## Mo$_{9}$Ge (C2/m)
r²SCAN results
unit-cell volume (20 atoms): 309.6 Å³
volume per atom: 15.48 Å³

## cesium hafnium iodide (Fm-3m)
GGA-PBEsol results
unit-cell volume: 1529 Å³
number of atoms in the cell: 36

## Ga$_{4}$GeO$_{4}$ (I-4)
GGA-PBEsol results
unit-cell volume (18 atoms): 282.3 Å³

## BaMn$_{2}$P$_{2}$ (P-3m1)
GGA-PBEsol results
unit-cell volume (5 atoms): 92.24 Å³

## CsMgAuS$_{2}$ (Cmme)
MACE-MPA-0 (machine-learned potential) results
unit-cell volume: 583.9 Å³
number of formula units Z: 4
volume per atom: 29.19 Å³

## Ca$_{3}$STe$_{2}$ (P-3m1)
vdW-DF-cx results
unit-cell volume: 169.3 Å³
number of formula units Z: 1
volume per atom: 28.22 Å³

## zinc aluminum selenide (Cm)
r²SCAN results
unit-cell volume: 404.9 Å³
number of atoms in the cell: 14

## Ta2NbW6Al3 (Immm)
HISS results
remark: doubtful: it relaxed to a cell whose proportions differ from the given one's by over 8%
unit-cell volume (Z = 2): 387.6 Å³

## MgAlGaO$_{4}$ (Imma)
GGA-PBEsol results
unit-cell volume (Z = 4): 271.8 Å³

## Sr$_{3}$Ag$_{7}$Ga$_{2}$ (R-3m)
r²SCAN results
unit-cell volume (hexagonal axes, 36 atoms): 805.7 Å³

## SrNiCu$_{2}$ (R3m)
LDA results
unit-cell volume (hexagonal axes, 12 atoms): 213.7 Å³
volume per atom: 17.81 Å³

## Ba$_{2}$CaSnTe$_{4}$ (P2/m)
PET-OMat-S (machine-learned potential) results
unit-cell volume: 308.9 Å³
number of atoms in the cell: 8

## InGaAsSb (Pmm2)
GGA-PBEsol results
unit-cell volume: 113.6 Å³
number of formula units Z: 1

## La$_{2}$CoZnC (P4/mmm)
r²SCAN results
unit-cell volume (5 atoms): 106.0 Å³

## α-beryllium oxide
GGA-PBEsol results
unit-cell volume (Z = 2): 27.56 Å³

## Mg$_{4}$SnSi$_{3}$N$_{8}$ (P3m1)
r²SCAN results
unit-cell volume: 184.5 Å³
number of atoms in the cell: 16